Formula; Symmetry; Method; Result
Pb3SnF10; Pmmm; PET-MAD-S 1.6 (machine-learned potential); "unit-cell volume 194.4 Å³; number of atoms in the cell 14; volume per atom 13.88 Å³"
rocksalt InN; Fm-3m; DFT-PBE; unit-cell volume (8 atoms) 105.8 Å³